Simulation summary

r²SCAN predicts that LaZrF7 [P21] (remark: signs depend on the cell's orientation) has an electrooptic constant r22 of -0.49 pm/V, an electrooptic constant r32 of -0.31 pm/V, an electrooptic constant r52 of -0.22 pm/V, an electrooptic constant r43 of -0.20 pm/V, an electrooptic constant r61 of -0.14 pm/V and an electrooptic constant r63 of -0.04 pm/V.

r²SCAN predicts that Cu2MgSiSe2S2 [C2] (remark: signs depend on the cell's orientation) has an electrooptic constant r22 of -0.21 pm/V and an electrooptic constant r41 of -0.15 pm/V.

r²SCAN gives La4O4SeS2 [Amm2] (remark: signs depend on the cell's orientation) an electrooptic constant r13 of 2.48 pm/V, an electrooptic constant r33 of 1.76 pm/V, an electrooptic constant r51 of 0.98 pm/V, an electrooptic constant r23 of -0.17 pm/V and an electrooptic constant r42 of -0.04 pm/V.

r²SCAN predicts that barium tetrafluorobromate (BaBr2F8) [I-4] (remark: signs depend on the cell's orientation) has an electrooptic constant r51 of 1.81 pm/V, an electrooptic constant r41 of 1.65 pm/V, an electrooptic constant r63 of 1.46 pm/V and an electrooptic constant r13 of 0.72 pm/V.

r2SCAN and r2SCAN+rVV10 gives Bi3InS6 [R3m] (remark: signs depend on the cell's orientation) an electrooptic constant r33 of -1.70 pm/V, an electrooptic constant r51 of 0.86 pm/V, an electrooptic constant r22 of -0.71 pm/V and an electrooptic constant r13 of -0.01 pm/V.

r²SCAN gives MgHgS2 [R3m] (remark: signs depend on the cell's orientation) an electrooptic constant r22 of -8.18 pm/V, an electrooptic constant r51 of -3.57 pm/V, an electrooptic constant r33 of 3.21 pm/V and an electrooptic constant r13 of -3.07 pm/V.

r²SCAN gives RhPSe [P213] (remark: signs depend on the cell's orientation) an electrooptic constant r41 of 0.11 pm/V.

r²SCAN gives Lu7YO12 [I212121] (remark: signs depend on the cell's orientation) an electrooptic constant r52 of -0.13 pm/V, an electrooptic constant r41 of -0.07 pm/V and an electrooptic constant r63 of -0.06 pm/V.

r²SCAN predicts that Mg2ZnO3 [Cmc21] (remark: signs depend on the cell's orientation) has an electrooptic constant r33 of 3.18 pm/V, an electrooptic constant r13 of -1.27 pm/V, an electrooptic constant r23 of -1.20 pm/V, an electrooptic constant r51 of -1.01 pm/V and an electrooptic constant r42 of -0.92 pm/V.

r2SCAN and r2SCAN+rVV10 predicts that InGaTe3 [Cc] (remark: signs depend on the cell's orientation) has an electrooptic constant r13 of 2.72 pm/V, an electrooptic constant r11 of 2.48 pm/V, an electrooptic constant r31 of 0.95 pm/V and an electrooptic constant r53 of -0.82 pm/V.

r²SCAN gives Mg2InTaN4 [I-42m] (remark: signs depend on the cell's orientation) an electrooptic constant r41 of 1.69 pm/V and an electrooptic constant r63 of 1.15 pm/V.

r²SCAN predicts that potassium yttrium polyphosphate (KYP4O12) [P21] (remark: signs depend on the cell's orientation) has an electrooptic constant r43 of -0.74 pm/V, an electrooptic constant r32 of -0.61 pm/V, an electrooptic constant r22 of -0.38 pm/V, an electrooptic constant r41 of 0.16 pm/V, an electrooptic constant r12 of -0.16 pm/V and an electrooptic constant r52 of 0.11 pm/V.

r2SCAN and r2SCAN+rVV10 predicts that WMo3S8 [P-6m2] (remark: signs depend on the cell's orientation) has an electrooptic constant r22 of 0.08 pm/V.

r²SCAN predicts that CaAsP [C2] (remark: signs depend on the cell's orientation) has an electrooptic constant r43 of -0.14 pm/V and an electrooptic constant r52 of 0.12 pm/V.

r2SCAN and r2SCAN+rVV10 gives aluminum thiophosphate (AlPS4) [I222] (remark: signs depend on the cell's orientation) an electrooptic constant r41 of -1.43 pm/V, an electrooptic constant r52 of -0.95 pm/V and an electrooptic constant r63 of -0.93 pm/V.

r²SCAN predicts that MgTiRhGa [F-43m] (remark: signs depend on the cell's orientation) has an electrooptic constant r41 of -0.81 pm/V.

r2SCAN and r2SCAN+rVV10 predicts that GaPSe3S [P1] (remark: signs depend on the cell's orientation) has an electrooptic constant r42 of -1.97 pm/V, an electrooptic constant r11 of -1.49 pm/V, an electrooptic constant r22 of -1.35 pm/V, an electrooptic constant r31 of -1.23 pm/V, an electrooptic constant r53 of -1.18 pm/V and an electrooptic constant r12 of 0.94 pm/V.

r²SCAN gives CaSc2HfS6 [R3] (remark: signs depend on the cell's orientation) an electrooptic constant r11 of -3.36 pm/V, an electrooptic constant r51 of -2.13 pm/V, an electrooptic constant r13 of -1.62 pm/V, an electrooptic constant r22 of -0.79 pm/V, an electrooptic constant r41 of -0.24 pm/V and an electrooptic constant r33 of -0.10 pm/V.

r²SCAN gives Mg2B24C [P-4n2] (remark: signs depend on the cell's orientation) an electrooptic constant r13 of -0.35 pm/V and an electrooptic constant r51 of -0.33 pm/V.

r²SCAN gives PZT 50/50 (Pb2ZrTiO6) [Cm] (remark: signs depend on the cell's orientation) an electrooptic constant r42 of -3.81 pm/V, an electrooptic constant r51 of 3.63 pm/V, an electrooptic constant r62 of 1.17 pm/V and an electrooptic constant r21 of 0.48 pm/V.

r²SCAN gives half-Heusler lithium zinc arsenide (remark: signs depend on the cell's orientation) an electrooptic constant r41 of 5.63 pm/V.

r²SCAN predicts that TiSiO4 [F-43m] (remark: signs depend on the cell's orientation) has an electrooptic constant r41 of -4.63 pm/V.